First-principles data

Task: estimate the HSE06 hybrid DFT result for the N_{O} defect in rhombohedral MoTeO6 (R-3).
Answer: transition level above valence band (+3/+2) 1.94 eV and transition level below conduction band (+3/+2) 0.94 eV

Task: estimate the HSE06 hybrid DFT result for the Al_{Sb} defect in AlSb (aluminum antimonide) (remark: further charges may be stable).
Answer: transition level above valence band (0/-1) 0.51 eV, transition level below conduction band (0/-1) 1.25 eV, transition level above valence band (-1/-2) 0.99 eV and transition level below conduction band (-1/-2) 0.77 eV

Q: What does HSE06 hybrid DFT give for the Na_{Sr} defect in orthorhombic distrontium silicide (site 4c at 0.15 0.25 0.58)?
A: The transition level above valence band (0/-1) is 0.01 eV and the transition level below conduction band (0/-1) is 0.81 eV.

Task: estimate the r2SCAN meta-GGA result for Al vacancy in theta-Al2O3 (C2/m).
Answer: transition level above valence band (0/-1) 0.45 eV and transition level above valence band (-1/-2) 1.16 eV

Q: What does HSE06 hybrid DFT give for the H_{i} defect in tetragonal CuHg2AlSe4 (I-4)?
A: The transition level above valence band (+1/0) is 0.87 eV and the transition level below conduction band (+1/0) is 0.00 eV.

Task: estimate the r2SCAN with HSE06 band edges result for I on Ge's site in diamond-cubic Ge (Fd-3m) (remark: further charges may be stable).
Answer: transition level above valence band (+2/+1) 0.31 eV, transition level below conduction band (+2/+1) 0.45 eV, transition level above valence band (0/-2) 0.71 eV and transition level below conduction band (0/-2) 0.06 eV

Task: estimate the r2SCAN with HSE06 band edges result for Bi vacancy in BiRuSe (P21/c).
Answer: transition level above valence band (0/-1) 0.65 eV and transition level below conduction band (0/-1) 0.29 eV

Q: What does r2SCAN with HSE06 band edges give for the S_{i} defect in sulvanite-type copper tantalum sulfide (P-43m)?
A: The transition level above valence band (+1/0) is 0.62 eV, the transition level below conduction band (+1/0) is 2.30 eV, the transition level above valence band (0/-2) is 2.81 eV and the transition level below conduction band (0/-2) is 0.10 eV.